Computed values

| Crystal | Theory | Remark | Result |
|---|---|---|---|
| In(101) (I4/mmm) deposited on LaB₆(111) (Pm3̄m) | r2SCAN+rVV10 | - | ideal work of separation (W_sep) 1.02 J/m2; minimum distance across the interface d_min 2.60 angstrom; contact potential difference Φ(In) − Φ(LaB₆) -0.00731 eV |
| NiMnSb(111) (F4̄3m) deposited on KDyS₂(0001) (R3̄m) | r2SCAN+rVV10 | this method failed a lab check: work of separation | ideal work of separation (W_sep) 0.33 J/m2 |
| BaO(100) (Fm3̄m) deposited on GaP(100) (F4̄3m) | r2SCAN+rVV10 | - | ideal work of separation (W_sep) 1.23 J/m2; minimum distance across the interface d_min 1.91 angstrom; interfacial dipole shift -3.14 eV |
| MgO₂H₂(0001) (P3̄m1) deposited on Bi₂OS₂(001) (P4/nmm) | r2SCAN+rVV10 | - | ideal work of separation (W_sep) 0.33 J/m2; minimum distance across the interface d_min 2.48 angstrom; interfacial dipole shift -0.54 eV |
| I4/mcm Ta2Ni(101) on I-42d CuInTe2(103) | r2SCAN+rVV10 | this method failed a lab check: work of separation | ideal work of separation (W_sep) 2.55 J/m2 |
| Pb₂ZrTiO₆(110) (I4mm) [perovskite (100)] deposited on ZnGa₂O₄(100) (Fd3̄m) | r2SCAN+rVV10 | - | ideal work of separation (W_sep) 2.20 J/m2; minimum distance across the interface d_min 1.86 angstrom; interfacial dipole shift -1.94 eV |
| R-3m Bi2Te2Se(0001) on I41/amd Mg2NF(101) | r2SCAN+rVV10 | - | ideal work of separation (W_sep) 0.34 J/m2; minimum distance across the interface d_min 3.08 angstrom |
| NaCl(100) (Fm3̄m) deposited on Ag₂SO₄(011) (Fddd) | r2SCAN+rVV10 | - | ideal work of separation (W_sep) 0.517 J/m2; minimum distance across the interface d_min 2.35 angstrom; interfacial dipole shift -0.760 eV |